PBE+D3 gives rhombohedral BiI$_3$ a unit cell volume (hexagonal axes) of 1054 Å³, a number of atoms in the cell of 24 and a volume per atom of 43.94 Å³.